Task: estimate the RPBE result for a GeSb(0001) slab (R-3m) (slab: large).
Answer: RPBE adsorption energy of COOH -0.18 eV, RPBE adsorption energy of HCOO -0.59 eV and DFT-RPBE adsorption energy of COOH relative to that of HCOO 0.42 eV